Compound, Space group, System, Theory, Remark, Result
K3CaHAs2O8, C2/m, -, r2SCAN shifted to the HSE06 gap, -, "n (E ∥ c, λ = 589 nm) 1.62; refractive index nb at 589 nm 1.63; refractive index at 589 nm normal to the bc plane 1.65"
BaLaAs₂S₆, P2₁/c, -, r2SCAN+rVV10, -, formation energy -1.3 eV/atom
Zr₆Co₂Ga, Immm, -, r2SCAN, -, ħω_p 1.62 eV; RMS Fermi velocity 1.69 ×10⁵ m/s; ρλ 34.3 ×10⁻¹⁶ Ω m²; min. plasma freq. 1.50 eV; largest principal value of ωp 1.69 eV; electrical resistivity times electron mean free path (ρ·λ) for transport along the best axis 32.6 ×10⁻¹⁶ Ω m²
Rb₂CuAuS₂, C2/m, -, r2SCAN+rVV10, -, C44 7.8 GPa; C55 7.6 GPa; C66 3.3 GPa; C15 2.0 GPa; C25 0.0 GPa; C35 -1.0 GPa
SrLa(BO₃)₂, C2/c, -, r2SCAN, -, crystal density 4.14 g/cm3
PbTcO₄, P2₁/c, -, r2SCAN, -, density of states at the Fermi level with spin-orbit coupling 0.14 per eV per atom
K₂CdPu₃O₁₂, P2/c, -, r2SCAN shifted to the HSE06 gap, -, zero-frequency electronic refractive index 2.12; high-frequency dielectric constant ε∞ 4.51; n(589 nm) 2.26; static electronic birefringence 0.093; double refraction for 589 nm light 0.184; energy at which direct absorption first reaches 1 per micrometre 2.69 eV
La₂Pt₄BiSb₃, P4̄m2, -, r2SCAN, -, electric field gradient (EFG) Vzz at lanthanum nuclei 1.60 ×10²¹ V/m²; quadrupole asymmetry parameter for lanthanum 0.44; magnitude of CQ(La) 7.96 MHz; highest La NQR frequency 1.67 MHz; electric field gradient (EFG) Vzz at bismuth nuclei -33.3 ×10²¹ V/m²; quadrupole asymmetry parameter for bismuth 0.00
Ca3Au4Sb2, C2/m, -, r2SCAN, -, absorptive part ε2 of the interband dielectric function averaged from 800 to 2500 nm 12
Y2Cu2In, P4/mbm, -, r2SCAN, -, compression modulus 78 GPa
C₁₃H₁₁ClO₄, P1̄, -, r2SCAN+rVV10, -, formation energy -0.3 eV/atom
InAl₄AsSb₄, Imm2, -, GW (G0W0 from r2SCAN), -, theoretical energy band gap 1.8 eV
Ti₄Ni₁₅Ga, P4/mmm, -, r2SCAN, -, DOS(EF) 0.27 per eV per atom
BaSrZn6In, P3m1, -, HSE06, -, density of electronic states g(E) within roughly 0.4 eV on either side of the Fermi level 0.421 states/eV per atom
SrCaTi₂O₆, Pmc2₁, -, r2SCAN, -, 1D u_rms(Sr) at 0 K 0.040 angstrom; 1D u_rms(Ca) at 0 K 0.052 angstrom; 1D u_rms(Ti) at 0 K 0.039 angstrom; 1D u_rms(O) at 0 K 0.058 angstrom
Cs₂CaMgAs₂, P4̄m2, -, r2SCAN+rVV10, -, electric field gradient (EFG) Vzz at arsenic nuclei -11.5 ×10²¹ V/m²; quadrupole asymmetry parameter for arsenic 0.68; magnitude of CQ(As) 86.8 MHz; highest As NQR frequency 46.6 MHz
Hf3Ga, Cmcm, -, r2SCAN, -, volume-specific absorption cross-section σ_abs/V of a small sphere in H₂O (400–700 nm) 17 μm²/μm³; volume-specific absorption cross-section σ_abs/V of a small sphere in H₂O (700–1350 nm) 5.6 μm²/μm³
CdZn₃O₄, P3m1, hole carriers, HSE06+SOC, -, thermopower S with 1e+18 carriers/cm³ at 900 K 776 μV/K; thermopower S with 1e+19 carriers/cm³ at 900 K 578 μV/K; thermopower S with 1e+20 carriers/cm³ at 900 K 380 μV/K; thermopower S with 1e+21 carriers/cm³ at 900 K 189 μV/K
VZnCd2Ga3, C2/m, -, PBEsol, -, theoretical energy band gap 0.0 eV
La4CSe2S, P2/m, -, r2SCAN+rVV10, -, average Bader charge of La 1.61 e; average Bader charge of C -2.11 e; average Bader charge of Se -1.40 e; average Bader charge of S -1.52 e
SrMg₉Au₂, I4₁/amd, -, r2SCAN, -, number of electrons in occupied 5d states per Au atom 9.8; EF-referenced center of mass of the occupied Au 5d partial DOS -4.98 eV
calcium pyrotantalate, Cmc2₁, -, r2SCAN, -, number of electrons in occupied 5d states per Ta atom 2.4; Ta 5d-band center vs. VBM (occupied states) -3.61 eV; number of electrons in occupied 2p states per O atom 5.0; O 2p-band center vs. VBM (occupied states) -2.13 eV
Ga₂Sb₂S₃Te₃, R3̄m, -, HSE06+D3(BJ), -, theoretical energy band gap 0.0 eV
TlNdS₂, R3̄m, S self-interstitial, DD-RSH-CAM, further charges may be stable; 4f levels left out, (0/-2) level relative to the valence band maximum 1.37 eV; (0/-2) level's depth below the conduction band minimum 1.02 eV